First-principles data

Formula	Symmetry	Method	Remark	Result
ScCoP	Pnma	DFT (PBEsol)	-	unit cell volume (12 atoms) 158.6 Å³
PbVO2H	P4/mmm	SevenNet-l3i5 (machine-learned potential)	not the ground state; doubtful: it relaxed to a cell whose proportions differ from the given one's by over 8%	unit cell volume (5 atoms) 62.33 Å³